crystal & space group & functional & remark & result \\
\hline
MgGeF4 & C2 & r2SCAN+rVV10 and r2SCAN & signs depend on the cell's orientation & piezoelectric modulus e34 0.19 C/m2; piezoelectric modulus e36 -0.29 C/m2 \\
LuCOB & Cm & r2SCAN meta-GGA & signs depend on the cell's orientation & piezoelectric modulus e31 0.31 C/m2; piezoelectric modulus e32 0.57 C/m2; piezoelectric modulus e33 -0.19 C/m2; piezoelectric modulus e35 -0.16 C/m2 \\